1. Rb2Al2SeS3 (Pm, #6): N12-SX computed band gap 4.12 eV